| Crystal | Method | Remark | Result |
|---|---|---|---|
| InP/In0.5Ga0.5P0.625Sb0.375 on InP(001) | HSE06+SOC | - | barrier height for electrons going from the first layer to the second layer 0.162 eV; barrier height for holes going from the first layer to the second layer -0.596 eV; calculated bandgap of the first layer 1.38 eV; calculated bandgap of the second layer 0.950 eV |
| junction between Ge and InxGa1−xP (x = 0.5) on Ge(110) | HSE06+SOC | this method failed a lab check: barrier for electrons | barrier height for electrons going from the first layer to the second layer 0.228 eV |
| junction between HgxZn1−xSe (x = 0.0625) and GaAs on GaAs(110) | HSE06+SOC | this method failed a lab check: barrier for electrons | barrier height for electrons going from the first layer to the second layer 0.047 eV |
| β-Al0.75Ga1.25O3/β-Al1.25In0.5Ga0.25O3 on β-Ga2O3(001) | a dielectric-dependent hybrid+SOC | - | barrier height for electrons going from the first layer to the second layer -0.150 eV; calculated bandgap of the first layer 5.71 eV; calculated bandgap of the second layer 5.60 eV |
| junction between LaAlxSc1−xO3 (x = 0.25) and PbSnO3 on PbSnO3(001) | a dielectric-dependent hybrid+SOC | this method failed a lab check: barrier for electrons | barrier height for electrons going from the first layer to the second layer -2.591 eV |
| junction between β-Al0.5In0.25Ga1.25O3 and β-Ga2O3 on β-Ga2O3(−201) | a dielectric-dependent hybrid+SOC | - | barrier height for electrons going from the first layer to the second layer -0.281 eV; calculated bandgap of the first layer 5.183 eV; calculated bandgap of the second layer 5.050 eV |
| junction between InxGa1−xSb (x = 0.1875) and InxAl1−xSb (x = 0.25) on GaSb(001) | HSE06+SOC | - | barrier height for electrons going from the first layer to the second layer 0.532 eV; barrier height for holes going from the first layer to the second layer 0.305 eV; calculated bandgap of the first layer 0.425 eV; calculated bandgap of the second layer 1.26 eV |
| junction between InxGa1−xAs (x = 0.8125) and In0.75Al0.25As0.125P0.875 on In0.625Al0.375As(001) | HSE06+SOC | - | barrier height for electrons going from the first layer to the second layer 0.694 eV; barrier height for holes going from the first layer to the second layer 0.462 eV; calculated bandgap of the first layer 0.412 eV; calculated bandgap of the second layer 1.57 eV |